Computed values

According to DFT (r2SCAN), the (1 1 4) facet of hafnium aluminum silicide Hf4Al11Si (Pmmm) (Hf4Al11Si-terminated, with Hf4Al11Si beneath) has a tensile surface stress averaged over directions of 2.4 N/m.
At the r²SCAN+rVV10 with HSE06 band edges level, K2SiF6(110) [Fm-3m] deposited on CuInS2(110) [I-42d] shows a valence offset (film less substrate) of -5.03 eV and a conduction offset (film less substrate) of 3.99 eV.
According to hybrid DFT (HSE06), Cl_{O} in amorphous Sr0.2Ti0.2O0.6 (site mean, ε_F = ε_VBM, chemical potentials taken from the total energies of the Cl2 and O2 molecules) (remark: this method failed its lab check; a learned potential made the glass) has a formation energy (charge +1) of -1.34 eV and a formation energy (charge 0) of 2.55 eV.
According to r²SCAN and r²SCAN+rVV10, SnSiS3 (P21/c) has a static permittivity of 17.8.
At the WC level, Ag5SbO4Se (P4/nmm) shows a theoretical band gap of 0.00 eV.
According to hybrid DFT (HSE06), LiHC2O2 (P-1) has a theoretical band gap of 4.60 eV.
At the DFT (r2SCAN) level, CaPtSi3 (I4mm) shows a plasma energy of 4.8 eV, a root mean square Fermi speed of 0.76 ×10⁶ m/s, a coupling weighted logarithmic mean phonon energy of 20 meV, a coupling weighted root mean square phonon energy of 27 meV, a lambda times mean square phonon energy of 370 meV² and a phonon energy below which half of lambda lies of 20 meV.
At the DFT (r2SCAN) level, intermetallic YScPdPt (Amm2) shows a plasma frequency of 4.29 eV, a rms Fermi velocity of 4.78 ×10⁵ m/s, a resistivity times mean free path of 13.6 ×10⁻¹⁶ Ω m², a lowest plasma frequency of 3.26 eV, a highest plasma frequency of 4.90 eV and a resistivity times mean free path along best axis of 11.2 ×10⁻¹⁶ Ω m².
At the r²SCAN+SOC level, free holes in Pd(NO3)2 (P21/c) shows a Seebeck coefficient at 900 K (doping 1e+18 per cm³) of 812 μV/K, a Seebeck coefficient at 900 K (doping 1e+19 per cm³) of 614 μV/K, a Seebeck coefficient at 900 K (doping 1e+20 per cm³) of 416 μV/K and a Seebeck coefficient at 900 K (doping 1e+21 per cm³) of 215 μV/K.
At the r²SCAN+rVV10 level, IrSe2F (R3m) (temp. 300 K) shows a median speed (heat carriers along the worst direction) of 0.88 km/s and a median lifetime (heat carriers along the worst direction) of 31 ps.
At the DFT-LDA level, the (0 1 0) facet of nickel vanadium selenide NiV2Se4 (C2/m) (t_film = 8.3 Å) shows a work function of 5.05 eV.
According to DFT (r2SCAN), KH3F4 (R-3c) (remark: without LO-TO splitting) has a top optical phonon of 3189 cm⁻¹.
At the HSE06+SOC level, electrons in Sr2BiGaO6 (I4/m) shows a Seebeck coefficient at 600 K (doping 1e+18 per cm³) of -431 μV/K, a Seebeck coefficient at 600 K (doping 1e+19 per cm³) of -239 μV/K and a Seebeck coefficient at 600 K (doping 1e+20 per cm³) of -85 μV/K.
According to DFT (r2SCAN), intermetallic Sc4PtCu2Ag (R-3m) has an interband ε2 (0.5 eV) of 103, an interband ε2 (0.75 eV) of 35, an interband ε2 (1 eV) of 17, an interband ε2 (1.25 eV) of 10, an interband ε2 (1.5 eV) of 8.7 and an interband ε2 (2 eV) of 6.6.
At the DFT (r2SCAN) level, Nb3Au/F-terminated diamond(001) shows an interface energy of -1.95 J/m².
At the rVV10+SOC level, Mo2Pt2Se5Te3 (P3m1) (remark: doubtful: the average over energy may be far from the value at the Fermi level itself, and can even change the other way) shows a density of states within about 0.4 eV of the Fermi level of 0.601 states/eV per atom.
At the r²SCAN+U level, Mn2(SO4)3 (C2/c) shows a mean electron mass of 1.80 electron masses.
At the r²SCAN+U level, the francium potassium molybdenum fluoride Fr2KMoF6 (Fm-3m) shows an electron density of states mass of 0.26 m_e, an effective density of conduction states at 300 K of 3.3e+18 per cm³, a distance to the next conduction band of its spin of 1.03 eV, a distance to the conduction bottom of the other spin of 0.17 eV, a hole mass of 35 m_e and a hole density of states mass of 30 m_e.
At the r²SCAN+rVV10 level, the potassium lithium scandium bromide K2LiScBr6 (Fm-3m) shows an energy above hull of 28 meV/atom, a cohesive energy of 3.57 eV/atom and a density of 3.45 g/cm³.
At the DFT (r2SCAN) level, the calcium copper tungsten oxide Ca2CuWO6 (P21/c) (remark: elastically unstable) shows an elastic constant (C46) of 10.3 GPa.
According to DFT (r2SCAN), CrRh5Pd2 (I4/mmm) has a states at the Fermi level per eV per atom of its element (Cr 3d) of 0.81, a states at the Fermi level per eV per atom of its element (Rh 4d) of 1.09 and a states at the Fermi level per eV per atom of its element (Pd 4d) of 0.77.
At the HSE06+SOC level, holes in brannerite-type ZnV2O6 (C2/m) shows a Seebeck coefficient at 900 K (doping 1e+18 per cm³) of 763 μV/K, a Seebeck coefficient at 900 K (doping 1e+19 per cm³) of 565 μV/K, a Seebeck coefficient at 900 K (doping 1e+20 per cm³) of 368 μV/K and a Seebeck coefficient at 900 K (doping 1e+21 per cm³) of 178 μV/K.
According to HSE06+SOC, conduction electrons in TlClO3 (R3m) has a Seebeck coefficient at 300 K (doping 1e+18 per cm³) of -580 μV/K, a Seebeck coefficient at 300 K (doping 1e+19 per cm³) of -383 μV/K, a Seebeck coefficient at 300 K (doping 1e+20 per cm³) of -197 μV/K and a Seebeck coefficient at 300 K (doping 1e+21 per cm³) of -78 μV/K.
According to DFT (r2SCAN), the Mössbauer signal from 119Sn nuclei in intermetallic Au2GaSn (Pmmn) has an isomer shift against CaSnO3 or SnO2 (Sn) of 2.34 mm/s, a quadrupole splitting (Sn) of 0.16 mm/s, a field gradient Vzz (Sn) of -1.79 ×10²¹ V/m² and a field gradient's asymmetry (Sn) of 0.81.
At the TASK level, alpha-rhombohedral B (uniaxial [11-20] strain of +1.6%) shows a mean electron mass of 0.53 electron masses. In experiments on unstrained B (β-rhombohedral, R-3m), the electron mass is 4.5 m_e.
At the r²SCAN+rVV10 level, Cu(001) on WO3(−101) (monoclinic tungsten trioxide structure) (remark: this method failed a lab check: a work of adhesion's change between two substrates) shows a work of separation of 0.860 J/m², a work of adhesion (at most twice the metal's surface energy) of 0.860 J/m² and a contact angle of 125 degrees.
At the DFT (PBEsol) level, Mg2Cd3S4Se (R3m) (under biaxial strain of -0.75% in the (10-10) plane) shows a lowest optical phonon at the zone centre (negative if imaginary) of 25.97 cm⁻¹.
At the DFT (r2SCAN) level, the lithium beryllium fluoride LiBeF3 (C2/c) shows a net moment of 0.00 μB per atom.
According to DFT (r2SCAN), the ruthenium vanadium sulfide RuV3S6 (P-1) has a mean Bader charge (Ru) of 0.70 e, a mean Bader charge (V) of 1.52 e and a mean Bader charge (S) of -0.88 e.
At the r²SCAN+rVV10 with HSE06 band edges level, Cl_{S} in gallium sulfide GaS (P-6m2) (Wyckoff position 2i (2/3, 1/3, 0.15), at the chemical potential limit that most favours the defect) shows a formation energy with Fermi level in mid gap of 1.13 eV.
At the DFT (r2SCAN) level, intermetallic Mg3Zn8Ga (R3m) shows a mean interband ε2 from 800 to 2500 nm of 105.
According to r²SCAN+rVV10, the ordered Mg0.75Zn0.25Te(2 1 0) surface (P-43m) (Te-terminated, with 2 Mg beneath, from the bulk band edges) has a surface electron affinity of 3.66 eV.